Na2CrHf2S6 [C2/m]; DFT (r2SCAN); electron density of states mass 2.2 m_e; effective density of conduction states at 300 K 8.5e+19 per cm³; distance to the next conduction band of its spin 0.03 eV; hole mass 3.8 m_e; hole density of states mass 5.6 m_e; effective density of valence states at 300 K 3.3e+20 per cm³
Cd₃Na₄Se₅ [Pnma]; r²SCAN+rVV10; electron density of states mass 0.17 m_e; effective density of conduction states at 300 K 1.8e+18 per cm³; distance to the next conduction band 0.79 eV; hole mass 1.3 m_e; hole density of states mass 2.8 m_e; effective density of valence states at 300 K 1.2e+20 per cm³
Ba₂OSe [P4/nmm]; r²SCAN+rVV10; electron density of states mass 0.51 m_e; effective density of conduction states at 300 K 9.2e+18 per cm³; distance to the next conduction band 0.58 eV; hole mass 1.3 m_e; hole density of states mass 5.3 m_e; effective density of valence states at 300 K 3.1e+20 per cm³
CaO₈Zn₇ [P3m1]; DFT (r2SCAN); electron density of states mass 0.23 m_e; effective density of conduction states at 300 K 2.8e+18 per cm³; distance to the next conduction band 4.10 eV; hole mass 2.6 m_e; hole density of states mass 4.0 m_e; effective density of valence states at 300 K 2e+20 per cm³
CaNiOTe [P21/m]; DFT (r2SCAN); electron density of states mass 3.9 m_e; effective density of conduction states at 300 K 1.9e+20 per cm³; distance to the next conduction band of its spin 0.00 eV; hole mass 0.74 m_e; hole density of states mass 1.1 m_e; effective density of valence states at 300 K 3e+19 per cm³
CoO₄PbRb₂ [I-4]; r²SCAN+U; electron density of states mass 0.22 m_e; effective density of conduction states at 300 K 2.6e+18 per cm³; distance to the next conduction band of its spin 4.54 eV; distance to the conduction bottom of the other spin 0.16 eV; hole mass 2.3 m_e; hole density of states mass 4.6 m_e
Cl₆InNaTl₂ [P2₁/c]; r²SCAN+rVV10; electron density of states mass 0.91 m_e; effective density of conduction states at 300 K 2.2e+19 per cm³; distance to the next conduction band 0.50 eV; hole mass 2.0 m_e; hole density of states mass 3.7 m_e; effective density of valence states at 300 K 1.8e+20 per cm³
Cu2MnGeSe4 [Pmn21]; DFT (r2SCAN); electron density of states mass 0.18 m_e; effective density of conduction states at 300 K 2e+18 per cm³; distance to the next conduction band of its spin 0.39 eV; hole mass 1.2 m_e; hole density of states mass 1.5 m_e; effective density of valence states at 300 K 4.4e+19 per cm³
CoMoO₆Ra₂ [Fm-3m]; r²SCAN+U; electron density of states mass 4.6 m_e; effective density of conduction states at 300 K 2.5e+20 per cm³; distance to the next conduction band of its spin 0.22 eV; hole mass 4.9 m_e; hole density of states mass 8.7 m_e; effective density of valence states at 300 K 6.5e+20 per cm³
Cl₂Cs₂F₂Hg [I4/mmm]; r²SCAN+rVV10; electron density of states mass 0.59 m_e; effective density of conduction states at 300 K 1.1e+19 per cm³; distance to the next conduction band 3.56 eV; hole mass 2.7 m_e; hole density of states mass 4.7 m_e; effective density of valence states at 300 K 2.5e+20 per cm³
Br₆CuKRh [C2]; r²SCAN+rVV10; electron density of states mass 6.3 m_e; effective density of conduction states at 300 K 4e+20 per cm³; distance to the next conduction band of its spin 1.24 eV; distance to the conduction bottom of the other spin 1.25 eV; hole mass 7.1 m_e; hole density of states mass 4.8 m_e
AgO₆V₂ [C2/c]; DFT (r2SCAN); electron density of states mass 7.0 m_e; effective density of conduction states at 300 K 4.6e+20 per cm³; distance to the next conduction band of its spin 2.02 eV; hole mass 3.7 m_e; hole density of states mass 4.7 m_e; effective density of valence states at 300 K 2.6e+20 per cm³
La2EuB10O19 [C2]; DFT (r2SCAN); electron density of states mass 34 m_e; effective density of conduction states at 300 K 5e+21 per cm³; distance to the next conduction band of its spin 0.01 eV; distance to the conduction bottom of the other spin 0.03 eV; hole density of states mass 37 m_e; effective density of valence states at 300 K 5.5e+21 per cm³
Cs₃PaSe₆Sr₂ [C2/m]; r²SCAN+rVV10; electron density of states mass 22 m_e; effective density of conduction states at 300 K 2.6e+21 per cm³; distance to the next conduction band 0.16 eV; hole mass 2.8 m_e; hole density of states mass 5.3 m_e; effective density of valence states at 300 K 3e+20 per cm³
CrMgO₆Si₂ [P2₁/c]; r²SCAN+U; electron density of states mass 5.4 m_e; effective density of conduction states at 300 K 3.2e+20 per cm³; distance to the next conduction band of its spin 0.00 eV; hole mass 27 m_e; hole density of states mass 17 m_e; effective density of valence states at 300 K 1.8e+21 per cm³
NH₄BC₄N₄ [I4₁/a]; r²SCAN+rVV10; electron density of states mass 20 m_e; effective density of conduction states at 300 K 2.3e+21 per cm³; distance to the next conduction band 0.00 eV; hole mass 9.8 m_e; hole density of states mass 15 m_e; effective density of valence states at 300 K 1.5e+21 per cm³
BaS₂Sn [Pmc2₁]; r²SCAN+rVV10; electron density of states mass 0.35 m_e; effective density of conduction states at 300 K 5.3e+18 per cm³; distance to the next conduction band 0.34 eV; hole mass 0.44 m_e; hole density of states mass 0.44 m_e; effective density of valence states at 300 K 7.3e+18 per cm³
CsCa(N₃)₃·H₂O [P-1]; DFT (r2SCAN); electron density of states mass 4.4 m_e; effective density of conduction states at 300 K 2.3e+20 per cm³; distance to the next conduction band 0.18 eV; hole mass 7.1 m_e; hole density of states mass 7.1 m_e; effective density of valence states at 300 K 4.7e+20 per cm³
C₁₀H₁₁BrO₃ [Cc]; r²SCAN+rVV10; electron density of states mass 13 m_e; effective density of conduction states at 300 K 1.2e+21 per cm³; distance to the next conduction band 0.00 eV; hole mass 11 m_e; hole density of states mass 13 m_e; effective density of valence states at 300 K 1.2e+21 per cm³
BaTe₅U₂ [I4/mcm]; r²SCAN+rVV10; electron density of states mass 5.1 m_e; effective density of conduction states at 300 K 2.9e+20 per cm³; distance to the next conduction band of its spin 0.10 eV; hole mass 0.44 m_e; hole density of states mass 0.53 m_e; effective density of valence states at 300 K 9.8e+18 per cm³
Bi₂Cl₉Cs₂Rb [P321]; r²SCAN+rVV10; electron density of states mass 0.83 m_e; effective density of conduction states at 300 K 1.9e+19 per cm³; distance to the next conduction band 0.10 eV; hole mass 1.5 m_e; hole density of states mass 3.1 m_e; effective density of valence states at 300 K 1.3e+20 per cm³
As₆Sn₂Sr₅ [Pbam]; r²SCAN+rVV10; electron density of states mass 0.16 m_e; effective density of conduction states at 300 K 1.7e+18 per cm³; distance to the next conduction band 0.30 eV; hole mass 0.48 m_e; hole density of states mass 1.6 m_e; effective density of valence states at 300 K 5.1e+19 per cm³
Bi₃Mg₂Nb₃O₁₄ [R-3m]; DFT (r2SCAN); electron density of states mass 0.63 m_e; effective density of conduction states at 300 K 1.3e+19 per cm³; distance to the next conduction band 0.14 eV; hole mass 1.9 m_e; hole density of states mass 3.0 m_e; effective density of valence states at 300 K 1.3e+20 per cm³
Ag₂F₇FeMg [Imma]; r²SCAN+U; electron density of states mass 21 m_e; effective density of conduction states at 300 K 2.4e+21 per cm³; distance to the next conduction band of its spin 0.04 eV; hole mass 22 m_e; hole density of states mass 20 m_e; effective density of valence states at 300 K 2.3e+21 per cm³
BeCdSe₂ [P-4m2]; DFT (r2SCAN); electron density of states mass 0.18 m_e; effective density of conduction states at 300 K 1.9e+18 per cm³; distance to the next conduction band 1.27 eV; hole mass 0.64 m_e; hole density of states mass 1.4 m_e; effective density of valence states at 300 K 4.1e+19 per cm³
B₄Dy₄F₂O₁₁ [C2/c]; DFT (r2SCAN); electron density of states mass 5.5 m_e; effective density of conduction states at 300 K 3.2e+20 per cm³; distance to the next conduction band 0.02 eV; hole mass 5.3 m_e; hole density of states mass 7.6 m_e; effective density of valence states at 300 K 5.3e+20 per cm³
SrCu(TeO3)2 [C2/c]; DFT (r2SCAN); electron density of states mass 23 m_e; effective density of conduction states at 300 K 2.7e+21 per cm³; distance to the next conduction band of its spin 0.00 eV; hole density of states mass 16 m_e; effective density of valence states at 300 K 1.6e+21 per cm³; distance to the next valence band of its spin 0.00 eV
Ac₂FeMgO₆ [C2/m]; r²SCAN+U; electron density of states mass 1.0 m_e; effective density of conduction states at 300 K 2.7e+19 per cm³; distance to the conduction bottom of the other spin 1.38 eV; hole mass 2.3 m_e; hole density of states mass 1.6 m_e; effective density of valence states at 300 K 5.2e+19 per cm³
Cl₃FrMn [P6₃/mmc]; r²SCAN+U+rVV10; electron density of states mass 3.5 m_e; effective density of conduction states at 300 K 1.6e+20 per cm³; distance to the next conduction band of its spin 0.14 eV; hole mass 9.3 m_e; hole density of states mass 24 m_e; effective density of valence states at 300 K 3e+21 per cm³
AlHO₅S [C2/c]; DFT (r2SCAN); electron density of states mass 0.49 m_e; effective density of conduction states at 300 K 8.7e+18 per cm³; distance to the next conduction band 1.53 eV; hole mass 2.8 m_e; hole density of states mass 6.1 m_e; effective density of valence states at 300 K 3.7e+20 per cm³
CsH₆NaSi [P312]; DFT (r2SCAN); electron density of states mass 0.46 m_e; effective density of conduction states at 300 K 7.9e+18 per cm³; distance to the next conduction band 1.55 eV; hole mass 2.1 m_e; hole density of states mass 3.2 m_e; effective density of valence states at 300 K 1.5e+20 per cm³
CsF₆HIr [P1]; DFT (r2SCAN); electron density of states mass 21 m_e; effective density of conduction states at 300 K 2.5e+21 per cm³; distance to the next conduction band of its spin 2.49 eV; distance to the conduction bottom of the other spin 2.14 eV; hole density of states mass 19 m_e; effective density of valence states at 300 K 2e+21 per cm³